First-principles data

Ca3HfZr2N6 in C2/m, C on N's site, site 4i at 0.17 0 0.06, in the growth that favours it most | r2SCAN with HSE06 band edges (remark: further charges may be stable) | defect formation energy with EF halfway between the VBM and CBM 1.81 eV
Ge, Ru on a lattice site, optimal growth conditions for forming the defect | r2SCAN with HSE06 band edges (remark: further charges may be stable) | defect formation energy with EF halfway between the VBM and CBM 1.93 eV
LaBi3Se6 in P21/m, interstitial Bi, in the growth that favours it most | r2SCAN+rVV10 with HSE06 band edges (remark: further charges may be stable) | defect formation energy with EF halfway between the VBM and CBM 0.92 eV
cadmium zinc oxide CdZn₃O₄ in Pmn2₁, No. 31, F atom occupying an O lattice site, 2a site (0, 0.8, 0.13), most favorable growth conditions for the defect | r2SCAN with HSE06 band edges (remark: further charges may be stable) | defect formation energy with EF halfway between the VBM and CBM -0.57 eV
Mg3ZnO4 in Pm-3m, Li on Zn's site, in the growth that favours it most | r2SCAN with HSE06 band edges (remark: further charges may be stable) | defect formation energy with EF halfway between the VBM and CBM -0.88 eV
CuBSe2 in Pna21, B on Se's site, site 4a at 0.11 0.14 0.61, in the growth that favours it most | r2SCAN with HSE06 band edges (remark: further charges may be stable) | defect formation energy with EF halfway between the VBM and CBM 2.06 eV
orthorhombic WO₃ in Pbcn, No. 60, N atom occupying an O lattice site, 8d (0.22, 0.49, 0.01), at the defect's most favourable chemical potentials | r2SCAN with HSE06 band edges | defect formation energy with EF halfway between the VBM and CBM 3.18 eV
silver copper tantalum selenide AgCu₂TaSe₄ in P4̄2m, No. 111, H interstitial, optimal growth conditions for forming the defect | r2SCAN+rVV10 with HSE06 band edges | defect formation energy with EF halfway between the VBM and CBM 2.05 eV
magnesium cadmium telluride MgCd₄Te₅ in I4̄m2, No. 119, antisite Te on the Cd sublattice, Wyck. 4e, frac. coords 0 0 0.4, defect's lowest-energy growth limit | r2SCAN+rVV10 with HSE06 band edges (remark: further charges may be stable) | defect formation energy with EF halfway between the VBM and CBM 1.62 eV
wurtz-stannite Cu₂ZnSiS₄, antisite Zn on the Cu sublattice, optimal growth conditions for forming the defect | r2SCAN with HSE06 band edges | defect formation energy with EF halfway between the VBM and CBM 0.91 eV
magnesium titanium oxide Mg₂Ti₃O₈ in P6₃mc, No. 186, vacancy on the O sublattice, Wyckoff position 6c at (0.16, 0.84, 0.27), growth conditions giving the defect its lowest formation energy | r2SCAN with HSE06 band edges (remark: further charges may be stable) | defect formation energy with EF halfway between the VBM and CBM -1.49 eV
CaMg₃GeN₄ in Cm, No. 8, Li atom occupying a Ca lattice site, assuming phase equilibrium with the bulk decomposition products | r2SCAN with HSE06 band edges (remark: further charges may be stable) | defect formation energy with EF halfway between the VBM and CBM 1.69 eV
cadmium zinc telluride Cd₃ZnTe₄ in I4̄2m, No. 121, antisite Te on the Cd sublattice, defect at 4d (0, 0.5, 0.25), synthesis conditions under which it forms most readily | r2SCAN+rVV10 with HSE06 band edges | defect formation energy with EF halfway between the VBM and CBM 1.53 eV
CaCuN in P42/mmc, Si on N's site, in the growth that favours it most | r2SCAN with HSE06 band edges (remark: further charges may be stable) | defect formation energy with EF halfway between the VBM and CBM 6.04 eV
lanthanum magnesium zinc telluride La₂MgZnTe₅ in Cmc2₁, No. 36, antisite La on the Zn sublattice, optimal growth conditions for forming the defect | r2SCAN+rVV10 with HSE06 band edges (remark: further charges may be stable) | defect formation energy with EF halfway between the VBM and CBM 1.56 eV
mercury cadmium telluride HgCdTe₂ in P4̄m2, No. 115, Li atom occupying a Hg lattice site, optimal growth conditions for forming the defect | r2SCAN+rVV10 with HSE06 band edges | defect formation energy with EF halfway between the VBM and CBM 0.30 eV
zinc gallium sulfide ZnGa₂S₄ in P4̄2m, No. 111, antisite S on the Ga sublattice, optimal growth conditions for forming the defect | r2SCAN with HSE06 band edges | defect formation energy with EF halfway between the VBM and CBM 2.56 eV
rock-salt BaS in Fm-3m, N on S's site, in the growth that favours it most | r2SCAN+rVV10 with HSE06 band edges (remark: further charges may be stable) | defect formation energy with EF halfway between the VBM and CBM 1.53 eV
YAG (Y3Al5O12) in Ia-3d, Y on Al's site, site 16a at 0 0 0, in the growth that favours it most | r2SCAN with HSE06 band edges | defect formation energy with EF halfway between the VBM and CBM 1.11 eV
Cu₂HgSnSeS₃ in Cm, No. 8, Sb atom occupying a Sn lattice site, optimal growth conditions for forming the defect | r2SCAN with HSE06 band edges (remark: further charges may be stable) | defect formation energy with EF halfway between the VBM and CBM 0.52 eV
AgIn(SO₄)₂ in C2/m, No. 12, vacancy on the Ag sublattice, optimal growth conditions for forming the defect | r2SCAN with HSE06 band edges (remark: further charges may be stable) | defect formation energy with EF halfway between the VBM and CBM -0.09 eV
yttrium selenide Y₂Se₃ in Fddd, No. 70, Mg atom occupying an Y lattice site, at (0.12, 0.12, 0.04), Wyckoff 16g, synthesis conditions most conducive to this defect | r2SCAN+rVV10 with HSE06 band edges (remark: further charges may be stable) | defect formation energy with EF halfway between the VBM and CBM 0.61 eV
yttrium tungsten oxide Y₂WO₆ in P2₁2₁2₁, No. 19, F atom occupying an O lattice site, 4a site (0.08, 0.84, 0.03), most favorable growth conditions for the defect | r2SCAN with HSE06 band edges | defect formation energy with EF halfway between the VBM and CBM -0.69 eV
yttrium scandium nitride YSc₅N₆ in C2/m, No. 12, O atom occupying a N lattice site, 4i site, fractional coordinates 0.26, 0, 0.74, growth regime where this defect forms most readily | r2SCAN with HSE06 band edges (remark: further charges may be stable; Its formation energy is below zero at every Fermi level, so either the crystal takes up this defect in bulk, or a competing phase that would limit it isn't listed) | defect formation energy with EF halfway between the VBM and CBM -0.98 eV
C₉H₁₀N₄S₂ in P1̄, No. 2, vacancy on the H sublattice, 2i site at (0.13, 0.06, 0.0), in equilibrium with the host's decomposition products | r2SCAN+rVV10 with HSE06 band edges (remark: further charges may be stable) | defect formation energy with EF halfway between the VBM and CBM 1.13 eV
calcium copper sulfide CaCu₂S₂ in P3̄m1, No. 164, vacancy on the S sublattice, optimal growth conditions for forming the defect | r2SCAN with HSE06 band edges | defect formation energy with EF halfway between the VBM and CBM 2.84 eV
indium selenide In₂Se₃ in Cc, No. 9, Br atom occupying a Se lattice site, 4a site (0.12, 0.42, 0.35), most favorable growth conditions for the defect | r2SCAN+rVV10 with HSE06 band edges | defect formation energy with EF halfway between the VBM and CBM 0.19 eV
potassium gold sulfide KAuS₅ in Ibam, No. 72, H interstitial, optimal growth conditions for forming the defect | r2SCAN with HSE06 band edges | defect formation energy with EF halfway between the VBM and CBM 1.32 eV
monoclinic AlNbO4 in C2/m, interstitial O, in the growth that favours it most | r2SCAN with HSE06 band edges (remark: further charges may be stable) | defect formation energy with EF halfway between the VBM and CBM 2.60 eV
Ag₂InBS₄ in I4̄, No. 82, Si atom occupying a B lattice site, optimal growth conditions for forming the defect | r2SCAN with HSE06 band edges (remark: further charges may be stable) | defect formation energy with EF halfway between the VBM and CBM 0.46 eV
barium titanium oxide BaTi₅O₁₁ in P2₁/c, No. 14, vacancy on the Ba sublattice, optimal growth conditions for forming the defect | r2SCAN with HSE06 band edges (remark: further charges may be stable) | defect formation energy with EF halfway between the VBM and CBM 2.35 eV
silver tin selenide Ag₂SnSe₃ in Imm2, No. 44, vacancy on the Sn sublattice, optimal growth conditions for forming the defect | r2SCAN+rVV10 with HSE06 band edges | defect formation energy with EF halfway between the VBM and CBM 1.47 eV